K(110)/TiSi-terminated Ti5Si3(10−11) interface by r²SCAN+rVV10 → work of separation 0.91 J/m², work of adhesion (at most twice the metal's surface energy) 0.26 J/m², contact angle 0 degrees, spacing 2.20 Å
GeS2(001) with a TaSb2(001) overlayer by r²SCAN+rVV10 (remark: this method failed a lab check: work of separation) → work of separation 1.83 J/m²
Al(110) with a MgAu(110) overlayer by r²SCAN+rVV10 → work of separation 1.76 J/m², shortest distance across 2.53 Å, contact potential -0.03 eV
Zr3GeO8(001) with a LuIr2(100) overlayer by r²SCAN+rVV10 (remark: this method failed a lab check: work of separation) → work of separation 2.79 J/m²
Pa-3 RuTe2(111) on P63/mmc MoS2(0001) by r²SCAN+rVV10 → work of separation 0.33 J/m², shortest distance across 3.36 Å, interface dipole -0.14 eV
P212121 GeF2(100) on R-3c CaCO3(10-14) by r²SCAN+rVV10 → work of separation 0.55 J/m², shortest distance across 2.02 Å, interface dipole 0.07 eV
BL WAg2S4 by r²SCAN+rVV10 (remark: this method failed a lab check: work of separation) → work of separation 0.221 J/m²
LaSe(100) with a Pd7Se2(001) overlayer by r²SCAN+rVV10 → work of separation 2.27 J/m², shortest distance across 2.43 Å, contact potential 2.71 eV
Au(001) on NiSi2(111) (fluorite structure) by r²SCAN+rVV10 → work of separation 2.42 J/m², work of adhesion (at most twice the metal's surface energy) 2.42 J/m², contact angle 42 degrees, spacing 1.93 Å
Pm-3m PdCu3(100) on Pa-3 RuS2(100) by r²SCAN+rVV10 (remark: this method failed a lab check: work of separation) → work of separation 2.10 J/m²
I4/mmm TiAl3(101) on C2/c Y2SiO5(11-1) by r²SCAN+rVV10 (remark: this method failed a lab check: work of separation) → work of separation 1.45 J/m²
Ca3BiN(110) with an YZn(110) overlayer by r²SCAN+rVV10 (remark: this method failed a lab check: work of separation) → work of separation 1.09 J/m²
trigonal Si3N4(10-10) with a NaMgF3(010) overlayer, coincidence cell 2 by r²SCAN+rVV10 → work of separation 1.37 J/m², shortest distance across 1.63 Å, interface dipole -1.91 eV
In(101)/LiCl(001) interface by r²SCAN+rVV10 (remark: this method failed a lab check: a work of adhesion's change between two substrates) → work of separation 0.26 J/m², work of adhesion (at most twice the metal's surface energy) 0.26 J/m²
P21/c XeF3(10-1) on R-3m Bi2Se3(0001) by r²SCAN+rVV10 → work of separation 0.168 J/m², shortest distance across 2.92 Å, interface dipole 0.0332 eV
PdGe(011) with a Tl(10-10) overlayer by r²SCAN+rVV10 → work of separation 1.42 J/m², shortest distance across 2.94 Å, contact potential -1.06 eV
Sm2O2Te(101) with a trigonal La2O3(0001) overlayer, coincidence cell 2 by r²SCAN+rVV10 → work of separation 0.959 J/m², shortest distance across 2.30 Å, interface dipole 0.736 eV
Mn2Au(110) with a Ti2O(10-10) overlayer by r²SCAN+rVV10 → work of separation 3.67 J/m², shortest distance across 2.60 Å, contact potential -1.04 eV
P-3m1 La2O2S(0001) on C2/m CuNbO3(110) by r²SCAN+rVV10 → work of separation 1.33 J/m², shortest distance across 1.94 Å, interface dipole -1.73 eV
R-3m Ba3As2O8(0001) on I-42d AgInS2(103), fit 2 by r²SCAN+rVV10 → work of separation 0.519 J/m², shortest distance across 2.18 Å, interface dipole -2.86 eV
La2TiO5(001) with a CaF2(110) overlayer by r²SCAN+rVV10 → work of separation 1.66 J/m², shortest distance across 2.06 Å, interface dipole -0.0143 eV
P6/mmm NbB2(11-20) on Pmmn Cu3Al(021) by r²SCAN+rVV10 → work of separation 2.99 J/m², shortest distance across 2.00 Å, contact potential -0.0302 eV
TlBiTe2(0001) with a Mo2GaC(0001) overlayer by r²SCAN+rVV10 (remark: this method failed a lab check: work of separation) → work of separation 2.17 J/m²
ScPO4(110) with a Mg(10-11) overlayer, coincidence cell 2 by r²SCAN+rVV10 (remark: this method failed a lab check: work of separation) → work of separation 0.789 J/m²